DFT results

According to DFT-LDA, the (11-20) surface of YCuSi (P63/mmc) (10.2 Å film) (remark: doubtful: it includes the strain energy of another functional's geometry) has a γ_surf of 1.8 J m-2. At the r2SCAN meta-GGA level, YAu on O-terminated diamond(001) shows an interfacial energy per unit area (γ_int) of -6.96 J m-2. At the r2SCAN+D3(BJ)-ATM level, CaAlNO (Pmc21) shows a lowest q = 0 optical phonon frequency ν_opt (minus sign if imaginary) of 130.1 cm⁻¹, an orientationally averaged electronic relative permittivity εr,∞ of 3.922 and a static refractive index n(0) averaged over directions of 1.980. At the r2SCAN+U+rVV10 level, MgFeBr4 (magnesium iron bromide) (C2/m) shows a mean Bader atomic volume of magnesium of 5.8 Å^3, a mean Bader atomic volume of iron of 11.8 Å^3 and a mean Bader atomic volume of bromine of 34.6 Å^3. According to Boltzmann equation in r2SCAN, PbGa2O4 (lead gallium oxide) (Ama2) has a fractional contribution of intermode tunnelling to κph at T = 300 K from the phonon Boltzmann equation in r2SCAN of 25.55 %, a max-to-min anisotropy ratio of the phonon thermal conductivity at 300 K from r²SCAN BTE calculations of 1.14, a lattice thermal conductivity along the least conductive direction at 300 K (BTE, r2SCAN) of 1.16 W m-1 K-1, an average frequency-normalised phonon linewidth at 300 K (Boltzmann transport, r2SCAN) of 4.85 % and a directionally averaged lattice contribution to the thermal conductivity at 300 K (DFT, r2SCAN) of 1.22 W m-1 K-1. At the r2SCAN+U level, Mn3FeCr2(PO4)6 (P1) shows an energy offset ΔE to the next same-spin valence band of 0.01 eV. At the r2SCAN meta-GGA level, Mg2NiIr (Fm-3m) shows a shear modulus of 63.7 GPa, a Young's modulus of 164 GPa, a Poisson ratio (ν) of 0.29, a crystallographic density Dx of 8.75 g/cm3, an incompressibility K of 128 GPa and a universal elastic anisotropy index of 1.3. According to r2SCAN meta-GGA, LiPuO2 (P21/c) has an energy above the convex hull of 39 meV atom⁻¹, a cohesive energy Ec of 5.48 eV per atom, a crystallographic density Dx of 8.21 g/cm3 and a SOC-corrected formation energy of -2.834 eV per atom.